First-principles data

Crystal & Space group & System & Method & Remark & Result \\
\hline
CsCdP₃O₉ & Pnma, no. 62 & cadmium self-interstitial, in the growth that favours it most & r2SCAN with HSE06 band edges & further charges may be stable & formation energy with Fermi level at valence band top (charge +2) -4.17 eV; formation energy with Fermi level at valence band top (charge +1) -1.36 eV; formation energy with Fermi level at valence band top (charge 0) 2.04 eV \\
beta-AgVO₃ & Cm, no. 8 & vanadium self-interstitial, in equilibrium with the phases into which the crystal would decompose & r2SCAN with HSE06 band edges & - & formation energy with Fermi level at valence band top (charge +3) -0.11 eV; formation energy with Fermi level at valence band top (charge +1) 2.58 eV; formation energy with Fermi level at valence band top (charge 0) 4.60 eV \\
Ca₃In₂Si₃O₁₂ & Ia3̄d, no. 230 & vacant silicon site, in the growth that favours it most & r2SCAN with HSE06 band edges & further charges may be stable & formation energy with Fermi level at valence band top (charge -2) 12.40 eV; formation energy with Fermi level at valence band top (charge -3) 15.23 eV; formation energy with Fermi level at valence band top (charge -4) 19.28 eV \\
Ba2LaSbO6 & R-3 & Si on Sb's site, in the growth that favours it most & r2SCAN with HSE06 band edges & - & formation energy with Fermi level at valence band top (charge 0) 3.51 eV; formation energy with Fermi level at valence band top (charge -1) 5.11 eV \\
In₂SnO₅ & Cmcm, no. 63 & nitrogen substitutional on oxygen, site 4c at 0 0.75 0.25, in the growth that favours it most & r2SCAN with HSE06 band edges & - & formation energy with Fermi level at valence band top (charge +1) 2.14 eV; formation energy with Fermi level at valence band top (charge 0) 3.13 eV; formation energy with Fermi level at valence band top (charge -1) 4.79 eV \\
NaBa3TaO6 & R-3c & K on Ba's site, in the growth that favours it most & r2SCAN with HSE06 band edges & - & formation energy with Fermi level at valence band top (charge +1) 0.48 eV; formation energy with Fermi level at valence band top (charge -1) 1.87 eV \\
Rb₂ZnH₄ & Pnma, no. 62 & barium substitutional on rubidium, site 4c at 0.02 0.25 0.18, in equilibrium with the phases into which the crystal would decompose & r2SCAN with HSE06 band edges & further charges may be stable & formation energy with Fermi level at valence band top (charge +1) -1.99 eV \\
NaCuZrS3 & Cmcm & Cu on Zr's site, in the growth that favours it most & r2SCAN with HSE06 band edges & - & formation energy with Fermi level at valence band top (charge -2) 2.67 eV; formation energy with Fermi level at valence band top (charge -3) 3.48 eV \\
MoSeS & P3̄m1, no. 164 & hydrogen at an interstitial site, in the growth that favours it most & r2SCAN+rVV10 with HSE06 band edges & further charges may be stable & formation energy with Fermi level at valence band top (charge +1) 1.15 eV; formation energy with Fermi level at valence band top (charge -1) 3.37 eV \\
Sr₄RhTaO₈ & Cmmm, no. 65 & oxygen self-interstitial, in the growth that favours it most & r2SCAN with HSE06 band edges & further charges may be stable & formation energy with Fermi level at valence band top (charge 0) 1.56 eV; formation energy with Fermi level at valence band top (charge -1) 3.24 eV; formation energy with Fermi level at valence band top (charge -2) 4.73 eV \\
SrIn2O4 & Pnma & Cl on O's site, site 4c at 0.48 0.25 0.28, in the growth that favours it most & r2SCAN with HSE06 band edges & further charges may be stable & formation energy with Fermi level at valence band top (charge 0) 2.81 eV \\
Y(SeO₃)F & P2₁/m, no. 11 & hydrogen at an interstitial site, in the growth that favours it most & r2SCAN with HSE06 band edges & - & formation energy with Fermi level at valence band top (charge +1) -1.31 eV; formation energy with Fermi level at valence band top (charge 0) 1.41 eV; formation energy with Fermi level at valence band top (charge -1) 4.54 eV \\
VRuAs & F4̄3m, no. 216 & tellurium substitutional on arsenic, in the growth that favours it most & r2SCAN with HSE06 band edges & further charges may be stable & formation energy with Fermi level at valence band top (charge +1) 0.29 eV; formation energy with Fermi level at valence band top (charge 0) 1.45 eV \\
Cu₂HgSnTe₂Se₂ & C2, no. 5 & nitrogen substitutional on tellurium, in the growth that favours it most & r2SCAN+rVV10 with HSE06 band edges & - & formation energy with Fermi level at valence band top (charge 0) 3.33 eV; formation energy with Fermi level at valence band top (charge -1) 3.38 eV \\
Sr₂Bi₂O₂Se₃ & C2/m, no. 12 & nickel substitutional on bismuth, in the growth that favours it most & r2SCAN with HSE06 band edges & further charges may be stable & formation energy with Fermi level at valence band top (charge -1) 1.63 eV; formation energy with Fermi level at valence band top (charge -2) 2.96 eV; formation energy with Fermi level at valence band top (charge -3) 4.83 eV \\
CdZnS₂ & P4̄m2, no. 115 & aluminum substitutional on zinc, in the growth that favours it most & r2SCAN with HSE06 band edges & further charges may be stable & formation energy with Fermi level at valence band top (charge +1) -1.82 eV; formation energy with Fermi level at valence band top (charge 0) 0.69 eV \\
chalcopyrite CuInS₂ & I4̄2d, no. 122 & indium on the copper site, in the growth that favours it most & r2SCAN with HSE06 band edges & further charges may be stable & formation energy with Fermi level at valence band top (charge +2) -0.71 eV; formation energy with Fermi level at valence band top (charge +1) 0.43 eV; formation energy with Fermi level at valence band top (charge 0) 1.61 eV \\
Sn₂O(SO₄) & P4̄2₁c, no. 114 & antimony substitutional on tin, site 8e at 0.01 0.16 0.13, in the growth that favours it most & r2SCAN with HSE06 band edges & further charges may be stable & formation energy with Fermi level at valence band top (charge +1) -2.06 eV; formation energy with Fermi level at valence band top (charge -1) 4.08 eV \\
BeSnAsP & I2₁2₁2₁, no. 24 & hydrogen at an interstitial site, in the growth that favours it most & r2SCAN with HSE06 band edges & - & formation energy with Fermi level at valence band top (charge +1) 1.10 eV; formation energy with Fermi level at valence band top (charge 0) 2.27 eV; formation energy with Fermi level at valence band top (charge -1) 2.92 eV \\
Rb₂MoO₂F₄ & Ama2, no. 40 & vacant fluorine site, site 8c at 0.07 0.38 0.74, in the growth that favours it most & r2SCAN with HSE06 band edges & - & formation energy with Fermi level at valence band top (charge +1) -2.94 eV; formation energy with Fermi level at valence band top (charge 0) 1.24 eV \\
RbMgAsI6 & P312 & I vacancy, in equilibrium with the phases into which the crystal would decompose & r2SCAN+rVV10 with HSE06 band edges & - & formation energy with Fermi level at valence band top (charge +1) -0.39 eV; formation energy with Fermi level at valence band top (charge 0) 1.16 eV; formation energy with Fermi level at valence band top (charge -1) 3.46 eV \\
CaAl₂SiO₆ & Cc, no. 9 & manganese substitutional on aluminum, site 4a at 0.3 0.4 0.97, in the growth that favours it most & r2SCAN with HSE06 band edges & further charges may be stable & formation energy with Fermi level at valence band top (charge -3) 18.51 eV; formation energy with Fermi level at valence band top (charge -4) 25.61 eV \\
Cu2CdSiTe2S2 & Fmm2 & Cu vacancy, in the growth that favours it most & r2SCAN with HSE06 band edges & - & formation energy with Fermi level at valence band top (charge 0) 0.59 eV; formation energy with Fermi level at valence band top (charge -1) 0.64 eV \\
Ruddlesden–Popper Nd₂Ti₂O₅S₂ & - & vacant oxygen site, site 8g at 0 0.5 0.1, in the growth that favours it most & r2SCAN with HSE06 band edges & further charges may be stable & formation energy with Fermi level at valence band top (charge +2) -1.93 eV; formation energy with Fermi level at valence band top (charge 0) 1.42 eV \\